Calculated properties

When AuAgPd3 in C2/m is calculated with r2SCAN, the cell volume V is 317.2 Å³ and the number of formula units Z is 4.
We ran HSE06+D3 on BaTeO3 in P2_1/m and found that its unit cell volume (Z = 2) is 179.1 Å³ and its volume per atom is 17.91 Å³.
When LiMnRuBr6 in P312 is calculated with r²SCAN+U, the unit cell volume (9 atoms) is 245.1 Å³ and the volume per atom is 27.23 Å³.
We ran PET-OMAD-S (machine-learned potential) on CaPdZn2Ge in Imm2 and found that its volume of the unit cell (Z = 2) is 180.3 Å³.
When MoW2TiSi8 in Pmmm is calculated with r2SCAN, the cell volume V is 162.2 Å³ and the number of formula units Z is 1.
We ran r2SCAN on ordered Bi2S0.5Se2.5 in C2/m and found that its volume of the conventional unit cell is 613.8 Å³ and its number of atoms in the cell is 20.
We ran r²SCAN+rVV10 on CaTe2Br in P-3m1 and found that its volume of the conventional unit cell is 258.0 Å³ and its number of atoms in the cell is 8.
We ran rigid-ion Morse (force field) on ordered Sn0.75Ge0.25O2 in I-42m and found that its conventional cell volume is 269.6 Å³ and its number of atoms in the cell is 24.
We ran r2SCAN on Al4Pt3Rh in R3 and found that its cell volume V (hexagonal axes) is 343.9 Å³, its number of atoms in the cell is 24 and its volume per atom is 14.33 Å³.
When LaCN2I in P2_1/m is calculated with PBEsol, the conventional cell volume is 179.4 Å³ and the number of formula units Z is 2.
When Ni3Ca2 in P-3m1 is calculated with PBEsol, the unit cell volume is 108.5 Å³ and the number of formula units Z is 1.
We ran LDA on cubic BaCl2 in Fm-3m and found that its cell volume V (Z = 4) is 364.3 Å³ and its volume per atom is 30.35 Å³.
When In4Au15Ag in P4/mmm is calculated with r2SCAN, the cell volume V is 364.2 Å³ and the number of atoms in the cell is 20.
We ran PET-OMat-S (machine-learned potential) on Al4CoGd2Si2 in I4/mmm and found that its cell volume V is 329.6 Å³ and its number of atoms in the cell is 18.
We ran PBE+D3(BJ) on MoReS2Se2 in Cm and found that its conventional cell volume (Z = 4) is 437.7 Å³.
We ran r²SCAN+rVV10 on VCuRb2S4 in Fddd and found that its unit-cell volume (64 atoms) is 1653 Å³.